| Compound | Space group | Method | Result |
|---|---|---|---|
| orthorhombic CaCo2SbN | Cmcm, #63 | r²SCAN | volume of the conventional unit cell 311.4 Å³; number of atoms in the cell 20; volume per atom 15.57 Å³ |
| PtGe | F-43m | PBEsol | volume of the conventional unit cell 170.9 Å³; number of formula units Z 4 |